Computed values

Calculations on LiSb3O4Cl2 [Amm2, no. 38] with r2SCANh yield a volume of the unit cell (Z = 2) of 327.8 Å³. Calculations on HfS2 [I4_1/amd, no. 141] with r2SCAN meta-GGA yield a volume of the unit cell of 283.0 Å³ and a number of atoms in the cell of 12. Calculations on GaN5S5Cl4 [P1, no. 1] with r2SCAN+D4 yield a volume of the unit cell (15 atoms) of 324.0 Å³ and a volume per atom of 21.60 Å³. Calculations on CaLi2 [Fd-3m, no. 227] with AM05 yield a volume of the unit cell of 658.6 Å³ and a number of atoms in the cell of 24. With PET-OMat-S (machine-learned potential), we obtain for Lu2Ni8ZnAu [P-4m2] a volume of the unit cell of 162.1 Å³, a number of atoms in the cell of 12 and a volume per atom of 13.51 Å³. With RPBE, we obtain for elpasolite Cs2LiLaCl6 a volume of the unit cell of 1386 Å³ and a number of formula units Z of 4. Calculations on LiNb3Rh4Bi4 [I-42m] with r2SCAN meta-GGA yield a volume of the unit cell of 494.6 Å³, a number of atoms in the cell of 24 and a volume per atom of 20.61 Å³. With r2SCAN meta-GGA, we obtain for TiPt7 [Fm-3m, no. 225] a volume of the unit cell of 486.7 Å³ and a number of atoms in the cell of 32. With GFN1-xTB (tight binding), we obtain for Al4PAs3 [P-43m, no. 215] a volume of the unit cell of 172.3 Å³, a number of formula units Z of 1 and a volume per atom of 21.54 Å³. Calculations on Ca2ZnN2 [I4/mmm, no. 139] with DFT (PBE) yield a volume of the unit cell of 162.7 Å³ and a number of formula units Z of 2. With DFT (PBEsol), we obtain for Y2CoGa8 [P4/mmm] a volume of the unit cell (Z = 1) of 192.6 Å³. Calculations on Hf2IrAg [P4/mmm, no. 123] with rMS-RPBEl yield a volume of the unit cell (Z = 1) of 72.32 Å³ and a volume per atom of 18.08 Å³.